r2SCAN+rVV10 run on amorphous Hf65Al27Si8 oxide (remark: a learned potential made the glass) finished: S_vib(300 K) = 2.18 k_B per atom, ZPVE = 76.1 meV per atom